| crystal | symmetry | system | method | remark | result | expt. |
|---|---|---|---|---|---|---|
| Pb3Si2C | I-4m2 | neutral lead-site vacancy (V_Pb) (next to 4 Si), supercell size: 30 atoms, reference: pure elements | GGA-PBE | doubtful: it includes the strain energy of another functional's geometry | formation energy -0.9 eV | - |
| Y3As2Te | P-3m1 | - | r²SCAN | - | phonon-limited resistivity at 300 K along the best direction in r2SCAN 15.61 μΩ cm; ratio of the highest to the lowest resistivity by direction in r2SCAN 2.94; phonon-limited resistivity at 77 K by Ziman's formula in r2SCAN 2.98 μΩ cm; rise of the phonon-limited resistivity with temperature at 300 K in r2SCAN 0.363 % per K; Drude lifetime of the electrons at 300 K in r2SCAN 21.0 fs; plasma energy in r2SCAN 3.42 eV | - |
| ordered Zr0.75Ti0.25NiSn | P-43m | - | GGA-PBEsol | - | density 7.829 g/cm³; mean distance to the nearest neighbour 2.595 Å; lattice constant a 6.025 Å; mean distance from Ti to its 4 nearest neighbours 2.566 Å; mean distance from Zr to its 4 nearest neighbours 2.623 Å | - |
| BaCaF4 | P4/mmm | +3% biaxial strain in the (001) plane | DFT-LDA | doubtful | hole mass (harmonic mean over directions) 2.323 m_e | - |
| rhombohedral BaTiO3 | - | -1.5% [0001] uniaxial strain | GW (G₀W₀@PBE) | - | calculated band gap 3.7 eV | unstrained BaTiO3 (perovskite, P4mm): band gap 3.3 eV (approximate) |
| beta-Sn | I4_1/amd | at 2 GPa | GGA-PBEsol | - | change in volume -3.219 % | - |
| RbKFePO5 | P21/m | - | a learned potential, on a structure that the potential relaxed and DFT didn't | - | volume by a learned potential, on a structure that it relaxed and DFT didn't 18.03 Å³ per atom; formation energy by a learned potential, on a structure that it relaxed and DFT didn't -2.296 eV per atom; energy above rivals by a learned potential, on a structure that it relaxed and DFT didn't 27 meV per atom | - |
| HfSSe | P3m1 | two-dimensional crystal, thickness of 4 layers | PET-MAD-S 1.6+D3(BJ) (machine-learned potential) | - | cleavage energy 0.4 J/m² | - |
| AlB2N3 | I-4m2 | biaxially strained by -0.8% in the (001) plane | MS2 | - | volume 7 Å³ per atom | - |
| TlBa2NbO6 | Fm-3m | - | r²SCAN | - | formation energy -2.6 eV per atom | - |
| AlSiTe3 | P-31m | - | optB86b-vdW | - | formation energy -0.3 eV per atom | - |
| Cs2Pd3Se4 | Fmmm | - | r2SCAN+rVV10 | without LO-TO splitting | highest zone-center phonon 249 cm⁻¹ | - |